First-principles data

Formula	Space group	Functional	Result
Rh3Ir	Pmma	PBE	unit cell volume (Z = 2) 113.3 Å³
Au$_3$Sn	Fm$\bar{3}$m, No. 225	PBEsol	conventional cell volume 299.3 Å³; number of formula units Z 4
Sr$_2$NbSnO$_6$	I4/m, No. 87	PBEsol	volume of the conventional unit cell (20 atoms) 272.5 Å³
Kr	P63/mmc	PET-MAD-S 1.6+D3(BJ) (machine-learned potential)	cell volume (2 atoms) 94.03 Å³; volume per atom 47.01 Å³
Ag$_6$Au$_5$	C2/m, No. 12	r2SCAN	unit-cell volume (Z = 2) 397.3 Å³
Cd$_3$SeTe$_2$	C222, No. 21	r2SCAN	volume of the unit cell 353.8 Å³; number of formula units Z 2; volume per atom 29.48 Å³
Sn$_3$Pb	I$\bar{4}$2d, No. 122	rVV10	unit cell volume 495.1 Å³; number of atoms in the cell 16; volume per atom 30.94 Å³
PdNi2In	I-4m2	r2SCAN	cell volume V (Z = 2) 111.0 Å³; volume per atom 13.87 Å³
SbCrO$_3$	R32, No. 155	MACE-MPA-0 (machine-learned potential)	volume of the conventional unit cell (hexagonal axes, 30 atoms) 384.0 Å³
KAu$_3$Sn$_3$	Pmmn, No. 59	LDA	unit cell volume 325.9 Å³; number of atoms in the cell 14; volume per atom 23.28 Å³
La$_5$AgPb$_3$	P6$_3$/mcm, No. 193	PBEsol	unit cell volume 557.9 Å³; number of formula units Z 2
Ti$_6$PdPb	Pm$\bar{3}$, No. 200	mBEEF	volume of the unit cell 135.5 Å³; number of atoms in the cell 8
TiW$_2$C$_2$	R$\bar{3}$m, No. 166	r2SCAN	volume of the unit cell (hexagonal axes, 15 atoms) 171.8 Å³
MoSnS4	Pmmn	rev-vdW-DF2	cell volume 246.6 Å³; number of atoms in the cell 12
CoNi$_2$Cu	C2/m, No. 12	EAM (force field)	cell volume 89.37 Å³; number of atoms in the cell 8; volume per atom 11.17 Å³
InGaSe$_2$	R3m, No. 160	LDA	unit cell volume (hexagonal axes) 311.7 Å³; number of formula units Z 3
PaTi$_6$Sn$_4$	R$\bar{3}$m, No. 166	r2SCAN	cell volume (hexagonal axes) 666.9 Å³; number of formula units Z 3; volume per atom 20.21 Å³
LiCu2SbS4	I-42m	r2SCAN	volume of the conventional unit cell (16 atoms) 321.5 Å³
VTiCN	R3m	LDA	unit-cell volume (hexagonal axes) 106.4 Å³; number of formula units Z 3; volume per atom 8.866 Å³
titanium orthosilicate	Cmmm, No. 65	MACE-MPA-0 (machine-learned potential)	unit cell volume 111.1 Å³; number of formula units Z 2; volume per atom 9.255 Å³
HfZrMoAu	P4mm, No. 99	r2SCAN	conventional cell volume (Z = 1) 75.85 Å³
Hf$_2$MnAl$_3$	R$\bar{3}$m, No. 166	r2SCAN	unit cell volume (hexagonal axes) 304.7 Å³; number of formula units Z 3
LaCdPS	R-3m	SevenNet-l3i5 (machine-learned potential)	volume of the unit cell (hexagonal axes, Z = 6) 600.9 Å³
Ca$_2$MnGeO$_6$	P2$_1$/c, No. 14	r2SCAN	unit cell volume 207.0 Å³; number of formula units Z 2
VMoPt$_4$	C2/m, No. 12	PBE	cell volume 180.5 Å³; number of atoms in the cell 12; volume per atom 15.04 Å³
lanthanum orthoniobate	P$\bar{4}$m2, No. 115	PBEsol	cell volume 74.16 Å³; number of atoms in the cell 6
ZrTi2N3	P-6m2	r2SCAN	cell volume V 124.2 Å³; number of formula units Z 2
Pb$_2$ZrHfO$_6$	Pmm2, No. 25	PBE	unit cell volume 147.6 Å³; number of formula units Z 1
CsTlTiF$_6$	P3m1, No. 156	PBE	conventional cell volume (Z = 1) 186.5 Å³
TaOBr2I	C2/m	HSE06+D3(BJ)	volume of the unit cell 536.7 Å³; number of atoms in the cell 20; volume per atom 26.83 Å³
AlBSb$_2$	R3m, No. 160	PBE	volume of the conventional unit cell (hexagonal axes, Z = 3) 290.7 Å³; volume per atom 24.23 Å³
GeTcO$_4$	I4$_1$md, No. 109	HSE06	cell volume 243.6 Å³; number of formula units Z 4